Calculated properties

compound, symmetry, method, result
As3Cu2PY2Zn2, "Cm, monoclinic", r²SCAN, unit cell volume (20 atoms) 380.4 Å³; volume per atom 19.02 Å³
Ca2O6SnTi, "P21/c, monoclinic", r²SCAN, unit cell volume 235.2 Å³; number of atoms in the cell 20
B2 cobalt monosilicide, -, MS-B86bl, unit cell volume 21.26 Å³; number of atoms in the cell 2
CuO12Pb4V3, "P-3, trigonal", HSE, unit cell volume (40 atoms) 651.6 Å³
BIr3Sb, "P-1, triclinic", r2SCAN+rVV10, unit cell volume 1243 Å³; number of atoms in the cell 80; volume per atom 15.54 Å³
hR24-tungsten triboride, -, PET-OMat-S (machine-learned potential), unit cell volume (hexagonal axes) 221.8 Å³; number of atoms in the cell 24; volume per atom 9.240 Å³
LaThBiTe, P4/nmm, r²SCAN, unit cell volume 246.9 Å³; number of formula units Z 2
C27Ta26Th, "Fm-3m, cubic", r²SCAN, unit cell volume (216 atoms) 2458 Å³
BaMoO6SrZn, "F-43m, cubic", r²SCAN, unit cell volume 516.4 Å³; number of formula units Z 4
Cu2LaNi2Sc, "P-3m1, trigonal", r²SCAN, unit cell volume (6 atoms) 104.3 Å³
CsScS2, P63/mmc, r²SCAN, unit cell volume 207.1 Å³; number of formula units Z 2; volume per atom 25.89 Å³
rock-salt zinc sulfide, "Fm-3m, cubic", PET-OMAD-S (machine-learned potential), unit cell volume 126.4 Å³; number of formula units Z 4
monoclinic Ba2BiO6Sb, -, r²SCAN, unit cell volume 314.4 Å³; number of atoms in the cell 20
Gd2Os, "I4/mmm, tetragonal", r²SCAN, unit cell volume 156.7 Å³; number of formula units Z 2; volume per atom 26.12 Å³
HfNiSi3, "P2/m, monoclinic", HSE, unit cell volume 146.5 Å³; number of formula units Z 2
AuBiSeTe, "R3m, rhombohedral", r²SCAN, unit cell volume (hexagonal axes) 317.1 Å³; number of atoms in the cell 12
Ir2Si, "Fm-3m, cubic", PET-OMAD-S (machine-learned potential), unit cell volume (12 atoms) 174.6 Å³
tin monophosphide, "R-3m, rhombohedral", r2SCAN+rVV10, unit cell volume (hexagonal axes) 323.2 Å³; number of formula units Z 6
Au3Ca8Si12, "P2, monoclinic", r²SCAN, unit cell volume 496.6 Å³; number of atoms in the cell 23
Sc2Te, P4/nmm, r²SCAN, unit cell volume 136.7 Å³; number of atoms in the cell 6
P2Ru2Th, "P3221, trigonal", r²SCAN, unit cell volume (15 atoms) 267.3 Å³
BiFe6Sn, "P-6m2, hexagonal", PET-OMat-S (machine-learned potential), unit cell volume 117.7 Å³; number of atoms in the cell 8
AlCu2Ta, "P4/mmm, tetragonal", GGA-PBEsol, unit cell volume (4 atoms) 54.44 Å³
alunite (Al3H6KO14S2), -, BLYP, "unit cell volume (hexagonal axes, 78 atoms) 794.8 Å³"
NiZn2Al, Pm, r²SCAN, unit cell volume (16 atoms) 212.3 Å³; volume per atom 13.27 Å³
AuCu5, "P2/m, monoclinic", EAM (force field), unit cell volume 76.45 Å³; number of atoms in the cell 6
Pu2Rb3Se6Zr, "C2/m, monoclinic", r2SCAN+rVV10, unit cell volume 723.8 Å³; number of atoms in the cell 24
BaSrZrSnO6, Pmmm, SevenNet-0 (machine-learned potential), unit cell volume (Z = 1) 146.9 Å³
B4CaMo, "P6/mmm, hexagonal", WC, unit cell volume 59.17 Å³; number of formula units Z 1
In6AlP7, R3m, PET-MAD-S 1.6 (machine-learned potential), unit cell volume (hexagonal axes) 1047 Å³; number of formula units Z 3
Cd3Hg2Se4Te, "Cm, monoclinic", Stillinger-Weber (force field), unit cell volume 579.3 Å³; number of formula units Z 2; volume per atom 28.96 Å³
SnSi3C4, P3m1, PET-OMAD-S (machine-learned potential), unit cell volume 93.43 Å³; number of formula units Z 1; volume per atom 11.68 Å³